[r2SCAN meta-GGA] GaB2 (space group #191), at the lattice parameters of AlB2: min. optical phonon freq. at Γ (imag. as negative) = 168.5 cm-1
[r2SCAN meta-GGA] Sc4Mg5Zr4 (space group I4/m): average spin moment ms per Sc site including the moments it induces = 0.84 Bohr magnetons
[HSE06 hybrid DFT] Al2SrS4 (space group #66): calculated E_gap = 5.00 eV
[r2SCAN meta-GGA] BaZn2(AsO4)2 (space group R-3), temperature: 300: largest eigenvalue of κ_lat (r2SCAN, phonon BTE, T = 300 K) = 2.59 W/m·K, lattice contribution to the thermal conductivity at 300 K (directional average, single isotope per element, r2SCAN + BTE) = 2.19 W/m·K, Γ_4ph/Γ_total of heat-carrying phonons at 300 K (r2SCAN, BTE) = 13.2 %, phonon mean free path at which the normalized cumulative κL reaches 0.5 (BTE with r2SCAN, T = 300 K) = 12.9 nm, lattice thermal conductivity κa at 300 K from r2SCAN BTE calculations = 2.59 W/m·K, lattice contribution to the thermal conductivity along b at 300 K (Boltzmann transport, r2SCAN meta-GGA) = 2.59 W/m·K
[r2SCAN meta-GGA] Sc2WO6 (space group P42/mnm), (110) surface, ending in O over 2 O, from the bulk band edges: conduction band minimum below the vacuum level = 4.60 eV
[r2SCAN shifted to the HSE06 gap with spin–orbit coupling] CuTlPS3 (space group #14): refractive index extrapolated to infinite wavelength = 2.55, electronic part of the relative permittivity (εel) = 6.51, refractive index at 589 nm = 2.74, long-wavelength birefringence = 0.125, optical birefringence at 589 nm = 0.151, direct-transition absorption onset at α = 1 × 10⁴ cm⁻¹ = 2.95 eV
[r2SCAN meta-GGA] Zr6Rb2O13 (space group #12): average volume per atom = 15.9 Å³/atom
[r2SCAN+rVV10] YbCsS2 (space group #194): S quadrupolar coupling constant CQ (absolute value) = 3.01 MHz, highest ν_NQR(S) = 1.51 MHz
[r2SCAN meta-GGA] Pd2NiMg3 (space group #164): spin polarization P at the Fermi energy = -12 %
[r2SCAN meta-GGA] Ba2InReO6 (space group Fm-3m): rigidity modulus = 61.1 GPa, Young's modulus (Y) = 163 GPa, Poisson's coefficient ν = 0.33, volumetric mass density = 7.96 g/cm3, K = 160 GPa, elastic anisotropy index Aᵁ = 0.12
[r2SCAN meta-GGA] Ga2Ni3Mg (space group #194): Ni 3d contribution to N(EF) in states per eV per Ni atom = 0.39, Ga 4s contribution to N(EF) in states per eV per Ga atom = 0.036, Ga 4p contribution to N(EF) in states per eV per Ga atom = 0.29
[HSE06 hybrid DFT] AsF5 (space group #87), missing F atom (V_F) (remark: By its imaginary polar vibration the perfect crystal would distort at 0 K, and these numbers are for the undistorted form): ε(+/0) − Ev = 4.37 eV, Ec − ε(+/0) = 2.35 eV, ε(0/-) − Ev = 4.47 eV, Ec − ε(0/-) = 2.25 eV
[r2SCAN meta-GGA] MnVB4 (space group #191): magnetisation μ0M = 0.55 T, spin polarization P at the Fermi energy = -45 %
[r2SCAN meta-GGA] Y6AsO12 (space group R-3): rms atomic displacement of yttrium per Cartesian direction at 298 K = 0.075 Å, rms atomic displacement of arsenic per Cartesian direction at 298 K = 0.061 Å, rms atomic displacement of oxygen per Cartesian direction at 298 K = 0.082 Å
[r2SCAN meta-GGA] NbMnAs (space group Pnma): average spin moment ms per Mn site including the moments it induces = 2.71 Bohr magnetons
[r2SCAN+rVV10] Pm-3m YPt3(100) on I4/mmm Bi2O2Se(101) (remark: this method failed a lab check: work of separation): W_sep = 1.84 J/m2
[r2SCAN meta-GGA] pyrochlore-type Sc2Si2O7: constant-volume temperature coefficient of the bandgap at 300 K = -0.75 meV/K, zero-point vibrational correction to the bandgap without lattice expansion = -780 meV, electron-phonon renormalization of the band gap at 300 K (fixed lattice) = -874 meV
[DFT-LDA] Te (space group P3121) (remark: doubtful: it relaxed to a cell whose proportions differ from the given one's by over 8%): min. optical phonon freq. at Γ (imag. as negative) = 81.65 cm-1
[r2SCAN meta-GGA] Bi2PtSc6 (space group #189): bismuth electric field gradient (EFG) asymmetry parameter = 0.00
[r2SCAN meta-GGA] RhSc6N4 (space group #139), (1 1 4) surface: surface energy per unit area = 1.56 J/m2
[r2SCAN meta-GGA] ZrGa3LaCa2Si2O14 (space group #5), (1 0 0) surface, against: SiC: VBM depth below vacuum (semi-local functional) = 7.50 eV, surface electron affinity (semilocal DFT) = 2.68 eV
[r2SCAN+rVV10 with HSE06 band edges] I-42d SiO2 (100) on Ia-3 Lu2O3 (110): valence band offset ΔEv (positive if lower in the substrate) = -2.27 eV, conduction band offset ΔEc (positive if lower in the substrate) = -0.163 eV
[HSE06 with spin–orbit coupling] Al0.875Ga0.125Sb/Al0.75Ga0.25Sb on GaSb(110): conduction band offset ΔEc (positive if lower in the first layer) = 0.0170 eV, valence band offset ΔEv (positive if lower in the second layer) = -0.0542 eV, calculated Eg(first layer) = 1.38 eV, calculated Eg(second layer) = 1.34 eV
[r2SCAN+rVV10] MnNi7 (space group Fm-3m), -2.25% biaxial strain in the (001) plane, other dimensions held: DOS within ~0.2 eV of EF = 0.856 states/eV per atom, spin polarisation near the Fermi level = -67.20 %, maximum local spin moment = 3.450 Bohr magnetons, elastic strain energy = 16.38 meV/atom, average of the two in-plane principal stresses (tension taken as positive) = -11.84 GPa
[r2SCAN meta-GGA] Mg4TaNb3N8 (space group R-3m): N(EF) = 0.30 per eV per atom
[r2SCAN+rVV10] Bi2Ga2In3 (space group #12): electric field gradient Vzz at Ga = -7.20 ×10²¹ V/m², gallium electric field gradient (EFG) asymmetry parameter = 0.31, Ga quadrupolar coupling constant CQ (absolute value) = 29.8 MHz, highest ν_NQR(Ga) = 15.1 MHz, electric field gradient Vzz at Bi = -9.57 ×10²¹ V/m², bismuth electric field gradient (EFG) asymmetry parameter = 0.96
[MS0] CsLaSe2 (space group P-3m1): electron band mass = 0.66 m₀
[r2SCAN with spin–orbit coupling] LiYRuH6 (space group F-43m): SO split-off energy = 0.15 eV, hole-band spin splitting = 70 meV, spin splitting of the conduction band = 0.00 meV, SOC-induced spin-splitting parameter α (conduction band) = 0.06 eV Å
[r2SCAN meta-GGA] W3Se2S4 (space group #156): r2SCAN-calculated gap in the absence of spin-orbit effects = 1.05 eV
[DFT-LDA] Sn2YLa (space group #6): DOS within ~0.4 eV of EF = 0.716 states/eV per atom
[r2SCAN meta-GGA] Ga3Zn4PtLa2 (space group #115): 5d orbital population per La atom (occupied states) = 2.4, band center ε_5d − EF of occupied La states = -2.35 eV, 4f orbital population per La atom (occupied states) = 0.2, band center ε_4f − EF of occupied La states = -1.65 eV, 5d orbital population per Pt atom (occupied states) = 9.2, band center ε_5d − EF of occupied Pt states = -3.13 eV
[HSE06 hybrid DFT] NiCo2VTa2 (space group #12): min. optical phonon freq. at Γ (imag. as negative) = 103.8 cm-1